Task: estimate the PET-OMat-S (machine-learned potential) result for In₆AlSb₇ (R3m).
Answer: unit cell volume (hexagonal axes) 1494 Å³ and number of formula units Z 3

Q: What does r2SCAN give for InGaO2 (P21/m)?
A: The unit cell volume is 1019 Å³ and the number of formula units Z is 18.

Task: estimate the r2SCAN result for MgPdPt (Cmmm).
Answer: volume of the conventional unit cell 184.0 Å³ and number of atoms in the cell 12

Q: What does r2SCAN give for KRb₃Li₄Te₄ (Pmm2)?
A: The cell volume is 384.1 Å³ and the number of formula units Z is 1.

Task: estimate the PBEsol result for Ge₄Si₃C (P3m1).
Answer: cell volume (Z = 1) 149.9 Å³

Q: What does GFN1-xTB (tight binding) give for Sn₃Si₅ (C2/c)?
A: The unit cell volume (32 atoms) is 817.0 Å³.

Q: What does PBE+D3(BJ) give for WMoSe₂Te₂ (P3m1)?
A: The unit cell volume (6 atoms) is 131.2 Å³.

Task: estimate the r2SCAN result for PaUCo2 (P213).
Answer: volume of the conventional unit cell (Z = 4) 256.6 Å³

Task: estimate the PBEsol result for AlInGa₂N₃As (Cm).
Answer: unit cell volume 230.5 Å³, number of formula units Z 2 and volume per atom 14.41 Å³

Task: estimate the GFN1-xTB (tight binding) result for WTi₃C₄ (R3̄m).
Answer: cell volume (hexagonal axes, Z = 3) 229.5 Å³

Q: What does HSE06 give for LaPtSi₂ (Cmcm)?
A: The volume of the conventional unit cell (16 atoms) is 311.3 Å³ and the volume per atom is 19.46 Å³.

Q: What does PET-MAD-S 1.6 (machine-learned potential) give for Ta₂NbC₃ (R32)?
A: The unit cell volume (hexagonal axes) is 209.2 Å³ and the number of atoms in the cell is 18.

Q: What does PBEsol give for CoPt₃ (Cmmm)?
A: The volume of the unit cell is 112.8 Å³ and the number of atoms in the cell is 8.

Task: estimate the r2SCAN result for Cs₄IrO₅ (I4).
Answer: volume of the conventional unit cell (20 atoms) 463.4 Å³

Q: What does LDA give for CsPbBrCl₂ (P4/mmm)?
A: The unit-cell volume is 176.8 Å³ and the number of formula units Z is 1.

Task: estimate the PBEsol result for PbSiOSe₂ (P2₁2₁2₁).
Answer: unit cell volume 488.0 Å³ and number of formula units Z 4

Task: estimate the r2SCAN+rVV10 result for Na₂CaI₄ (Cmmm).
Answer: cell volume 513.9 Å³ and number of formula units Z 2

Task: estimate the SevenNet-l3i5 (machine-learned potential) result for LaNaO₂ (R3̄m).
Answer: unit-cell volume (hexagonal axes) 243.7 Å³ and number of formula units Z 3

Q: What does r2SCAN give for Mn3Pd4Ag (Pmmm)?
A: The volume of the unit cell is 120.8 Å³, the number of atoms in the cell is 8 and the volume per atom is 15.10 Å³.

Task: estimate the r2SCAN+rVV10 result for GdInO3 (P63cm).
Answer: unit cell volume 428.4 Å³ and number of atoms in the cell 30

Task: estimate the r2SCAN result for PrCo₄B (P6/mmm).
Answer: cell volume (12 atoms) 155.9 Å³ and volume per atom 12.99 Å³

Q: What does PBEsol give for Y₂SnC (R3̄m)?
A: The unit cell volume (hexagonal axes, Z = 3) is 261.2 Å³ and the volume per atom is 21.77 Å³.

Task: estimate the r2SCAN result for MgZn₃S₃Se (Amm2).
Answer: unit cell volume 337.9 Å³, number of formula units Z 2 and volume per atom 21.12 Å³

Q: What does LDA give for TaAl2 (I4/mmm)?
A: The unit cell volume is 95.63 Å³ and the number of formula units Z is 2.